Simulation summary

Sr<sub>2</sub>AuGa<sub>3</sub> in P-6m2 by DFT (r2SCAN) -> magnetic moment 0.1 μB/atom
Ba<sub>5</sub>In<sub>2</sub> in Ibam by DFT (r2SCAN) -> magnetic moment 0.0 μB/atom